DFT results

monoclinic Mg2Te3O8 (C2/c), (001) slab, O-terminated, with Te beneath / r²SCAN / specific surface energy 0.50 J/m²
Ni3Sn2 (Pnma), (001) surface, ending in Sn over 3 Ni / r²SCAN / specific surface energy 1.32 J/m²
rhombohedral Ir3SnRh4CuBi4Te3Se8 (R3), (10-11) slab / r2SCAN+rVV10 (remark: may be polar) / specific surface energy 1.22 J/m²
monoclinic aluminum arsenate (AlAsO4) (P2/c), (010) slab / r²SCAN / specific surface energy 1.08 J/m²
orthorhombic NiPt5Ge3 (Amm2), (010) slab, 11.5 Å thick / HISS (remark: doubtful: it includes the strain energy of another functional's geometry) / specific surface energy 1.52 J/m²
tetragonal Cu2V3 (I4/mmm), (001) slab, 6.9 Å thick / PBEsol / specific surface energy 2.39 J/m²
hexagonal Ti4GeN3 (P6_3/mmc), (10-12) slab / r²SCAN / specific surface energy 1.91 J/m²
K5LiSb2 (R-3m), (10-10) surface, 5.1 Å film / PBEsol / specific surface energy 0.25 J/m²
YAcSe3 (Cmcm), (130) surface / r2SCAN+rVV10 / specific surface energy 0.68 J/m²
Ba3In4Sn4 (Immm), (121) surface, ending in In over Sn / r²SCAN / specific surface energy 0.41 J/m²
orthorhombic Os3Sc3Ge2B (Pnma), (011) slab / r²SCAN / specific surface energy 1.85 J/m²
monoclinic Lu12Sb3AsO28 (C2/m), (101) slab / r²SCAN / specific surface energy 1.15 J/m²